Computed values

VCrP (#62) by r2SCAN -> cell volume (12 atoms) 147.7 Å³
In2TeSe (#8) by rVV10 (remark: doubtful: it relaxed to a cell whose proportions differ from the given one's by over 8%) -> cell volume 248.4 Å³, number of formula units Z 2, volume per atom 31.05 Å³
AuI5 (#15) by r2SCAN+rVV10 -> cell volume (24 atoms) 934.3 Å³
Sc5GeS5 (#12) by PET-OMAD-S (machine-learned potential) -> cell volume (22 atoms) 421.7 Å³
Sr (Fm-3m) by PBEsol -> cell volume (4 atoms) 207.4 Å³
kesterite Cu2ZnSnSe4 (I-4) by PBEsol -> cell volume 363.6 Å³, number of formula units Z 2, volume per atom 22.73 Å³
VGeSn (#43) by AM05 -> cell volume (24 atoms) 407.4 Å³
K4FeTe3O12 (#160) by r2SCAN -> cell volume (hexagonal axes) 855.0 Å³, number of atoms in the cell 60
YGa4AlN6 (#8) by SevenNet-l3i5 (machine-learned potential) -> cell volume (24 atoms) 299.7 Å³, volume per atom 12.49 Å³
NbWTiC3 (#156) by HSE06 -> cell volume (6 atoms) 78.74 Å³
WSSe (#156) by PET-OMAD-S+D3(BJ) (machine-learned potential) -> cell volume (12 atoms) 211.5 Å³, volume per atom 17.63 Å³
Mn2FeCo3Si6 (#12) by PET-OMat-S (machine-learned potential) -> cell volume 256.5 Å³, number of formula units Z 2
NpPtSn (#216) by r2SCAN+rVV10 -> cell volume 295.7 Å³, number of formula units Z 4, volume per atom 24.64 Å³
CaNb2O6 (calcium metaniobate) (#26) by r2SCAN -> cell volume 233.6 Å³, number of formula units Z 2
Sr2ZnO3 (C2/c) by r2SCAN -> cell volume (Z = 8) 723.4 Å³
InSbSe2 (#166) by r2SCAN+rVV10 -> cell volume (hexagonal axes) 319.8 Å³, number of formula units Z 3, volume per atom 26.65 Å³